Simulation summary

compound  space group  system  functional  remark  result
Ag3AsS4 (silver thioarsenate)  Pmn21  point defect Va_S×, 2a site (0, 0.81, 0.15), S-rich conditions  r2SCAN  -  E_f (unrelaxed) 1.24 eV; change in total magnetic moment 0.0 μB
PrTiGe  P4/nmm  point defect Va_Pr×, Pr-rich limit  r2SCAN  Another defect let the crystal relax to a form that is 10 meV per atom lower, so the crystal may be unstable, though in a metal so small a gain may come from the sampling of k-points  E_f (unrelaxed) 3.17 eV